DFT results

Co3Ga2Sn2 [C2/m]; r2SCAN; unit cell volume: 209.1 Å³; number of atoms in the cell: 14